DFT results

Formula & Symmetry & Case & Theory & Remark & Result \\
\hline
YAuZn4 & P-6m2 & - & r2SCAN & - & spectral position of the reflectivity minimum 490 nm; R_min at the reflectivity dip 48 % \\
Mg₃CdTe₄ & P-4m2, no. 115 & Mg-site Li, site 2f at 0.5 0.5 0.25 & r2SCAN+rVV10 with HSE06 band edges & further charges may be stable & ZPL of the conduction-band-to-defect transition (initial charge state 0) 2.22 eV; d_FC (electron capture, initial charge state 0) 0.46 eV; average phonon energy ⟨ħω⟩ for electron trapping at a defect of charge 0 21 meV; lower limit of the Huang-Rhys parameter for electron capture at q = 0 21.4; classical NMP barrier (e⁻ capture, initial charge state 0) 1.70 eV; PL band maximum ħω_max for radiative capture of a CBM electron in charge state 0 1.76 eV \\
MoCrRuPt & Pmmm, no. 47 & - & r2SCAN & - & density of states at the Fermi energy 0.72 per eV per atom \\
GaClBrI & P21/m & - & rVV10 & - & formation energy per atom -0.97 eV/atom \\